Crystal & Symmetry & Case & Theory & Result \\
\hline
RbGaSnTe3 & Cmcm & - & r²SCAN+rVV10 & size of the Ga NMR quadrupolar coupling C$_{Q}$ 21.8 MHz; max. NQR freq. (Ga) 11.2 MHz; Sn-site V$_{zz}$ 0.95 ×10²¹ V/m²; EFG asymmetry (Sn) 0.81 \\
chalcopyrite CuGaTe2 & I-42d & N on Te's site & hybrid DFT (HSE06) & trap level E$_{t}$ − E$_{v}$ (0/-1) 0.03 eV; trap depth E$_{c}$ − E$_{t}$ (0/-1) 1.37 eV \\
TaWMoN$_{3}$ & R3 & - & DFT-PBEsol & DOS near E$_{F}$ (about ±0.2 eV) 0.477 states/eV per atom; Hill shear modulus 202.6 GPa; Hill-averaged Young's modulus 516.2 GPa; C11 656.5 GPa; C12 199.6 GPa; C13 237.2 GPa \\
UWN$_{4}$ & P4/mmm & - & HSE12 & DOS near E$_{F}$ (about ±0.2 eV) 0.088 states/eV per atom \\